DFT results

Task: estimate the PET-OMat-S (machine-learned potential) result for orthorhombic BaLaCuS2Se (Cmcm).
Answer: volume of the conventional unit cell (24 atoms) 648.0 Å³

Task: estimate the r²SCAN result for tetragonal CsCuIn2S4 (I-4m2).
Answer: volume of the conventional unit cell (Z = 2) 405.8 Å³

Task: estimate the HSE06 result for rhombohedral Fe2Sb3 (R-3c) (remark: doubtful).
Answer: volume of the conventional unit cell (hexagonal axes) 666.0 Å³ and number of formula units Z 6

Task: estimate the PBE0 result for beta-potassium chromate.
Answer: volume of the conventional unit cell (28 atoms) 480.2 Å³ and volume per atom 17.15 Å³

Task: estimate the HSE06 result for thortveitite-type magnesium pyroarsenate.
Answer: volume of the conventional unit cell 260.3 Å³ and number of atoms in the cell 22

Q: What does PBEsol give for trigonal Ga2BNAs2 (P3m1)?
A: The volume of the conventional unit cell (12 atoms) is 188.2 Å³ and the volume per atom is 15.68 Å³.

Q: What does PET-OMAD-S (machine-learned potential) give for orthorhombic NiGe (Pnma)?
A: The volume of the conventional unit cell is 104.8 Å³ and the number of formula units Z is 4.

Q: What does HISS+SOC give for monoclinic Rb5NaC2O6F2 (Pm)?
A: The volume of the conventional unit cell is 295.5 Å³ and the number of formula units Z is 1.

Task: estimate the LDA result for tetragonal Bi2GaAlSb4 (I-42m).
Answer: volume of the conventional unit cell (16 atoms) 549.4 Å³ and volume per atom 34.34 Å³

Task: estimate the AM05 result for L12 CoPt3.
Answer: volume of the conventional unit cell (4 atoms) 55.68 Å³

Q: What does PET-MAD-S 1.6 (machine-learned potential) give for rhombohedral Fr4ZnP2 (R-3m)?
A: The volume of the conventional unit cell (hexagonal axes, 21 atoms) is 922.3 Å³ and the volume per atom is 43.92 Å³.

Task: estimate the r²SCAN result for rhombohedral Zr2Pt2GeSi (R3m).
Answer: volume of the conventional unit cell (hexagonal axes) 346.9 Å³ and number of formula units Z 3

Q: What does r²SCAN+D4 give for orthorhombic phosphoryl fluoride (Pnma)?
A: The volume of the conventional unit cell (Z = 4) is 311.2 Å³.

Task: estimate the PBE result for orthorhombic Cd2ZnSe3 (Imm2).
Answer: volume of the conventional unit cell 330.2 Å³ and number of formula units Z 2

Task: estimate the PET-OMat-S (machine-learned potential) result for tetragonal Zr2Pd2AlSb (I-42d).
Answer: volume of the conventional unit cell 500.6 Å³, number of formula units Z 4 and volume per atom 20.86 Å³

Task: estimate the HSE06 result for orthorhombic Mg2CdSc6Hg3 (Cmmm).
Answer: volume of the conventional unit cell 526.9 Å³ and number of atoms in the cell 24

Q: What does PET-MAD-S 1.6 (machine-learned potential) give for InGaPAs (R3m)?
A: The volume of the conventional unit cell (hexagonal axes) is 582.4 Å³, the number of formula units Z is 6 and the volume per atom is 24.27 Å³.

Task: estimate the MACE-MPA-0 (machine-learned potential) result for trigonal GaAl2B3Sb6 (P3m1).
Answer: volume of the conventional unit cell 284.7 Å³ and number of atoms in the cell 12

Task: estimate the SevenNet-0 (machine-learned potential) result for monoclinic FePtNi2 (P2/m).
Answer: volume of the conventional unit cell (Z = 1) 49.72 Å³ and volume per atom 12.43 Å³

Q: What does PET-OMat-S (machine-learned potential) give for orthorhombic CoNi3B2 (Fmm2)?
A: The volume of the conventional unit cell is 208.5 Å³, the number of atoms in the cell is 24 and the volume per atom is 8.686 Å³.

Task: estimate the PET-MAD-S 1.6 (machine-learned potential) result for α-ZrSi (Pnma).
Answer: volume of the conventional unit cell 141.6 Å³, number of formula units Z 4 and volume per atom 17.70 Å³

Task: estimate the r²SCAN result for orthorhombic La4BiSe3 (Pmmm).
Answer: volume of the conventional unit cell (8 atoms) 245.2 Å³

Q: What does PBE give for cubic Rb2PbBr6 (Fm-3m)?
A: The volume of the conventional unit cell (36 atoms) is 1372 Å³.

Q: What does PET-OMat-S (machine-learned potential) give for hexagonal Y2CN2O2 (P63/mmc)?
A: The volume of the conventional unit cell (14 atoms) is 197.7 Å³.

Task: estimate the GFN1-xTB (tight binding) result for cubic Si7C (P-43m).
Answer: volume of the conventional unit cell (Z = 1) 151.1 Å³ and volume per atom 18.89 Å³

Q: What does r²SCAN give for PrPt5 (P6/mmm)?
A: The volume of the conventional unit cell is 111.2 Å³ and the number of atoms in the cell is 6.

Task: estimate the r²SCAN+rVV10 result for orthorhombic Ag2ZnI3Br (Pmn21).
Answer: volume of the conventional unit cell 464.0 Å³ and number of formula units Z 2

Q: What does r²SCAN give for trigonal CdHgSeTe (P3m1)?
A: The volume of the conventional unit cell (4 atoms) is 129.4 Å³.

Q: What does r²SCAN give for tetragonal Ti9Fe2Ru18B8 (P4/mbm)?
A: The volume of the conventional unit cell is 913.9 Å³ and the number of atoms in the cell is 74.

Q: What does mBEEF give for monoclinic BaSr2CaSe4 (P2/m)?
A: The volume of the conventional unit cell is 254.1 Å³ and the number of atoms in the cell is 8.

Q: What does r²SCAN give for monoclinic Ge5Si4C3 (Pm)?
A: The volume of the conventional unit cell (Z = 1) is 195.9 Å³.

Q: What does LDA give for triclinic In2AlGaTe2Se2 (P1)?
A: The volume of the conventional unit cell is 216.1 Å³, the number of formula units Z is 1 and the volume per atom is 27.02 Å³.